As2 Au1 Ti6 in P-62m by DFT (r2SCAN) -> energy above the convex hull 74 meV/atom, cohesive energy (E$_{coh}$) 4.83 eV per atom, total DOS at the Fermi energy 0.64 per eV per atom, γ$_{band}$ 13.59 mJ/(mol K²), density 7.07 g/cm^3, formation enthalpy with spin-orbit coupling -0.709 eV per atom
Nb5 Ta4 in P-3m1 by PBEsol+DMFT -> Sommerfeld coefficient γ 32.238 mJ/(mol K²)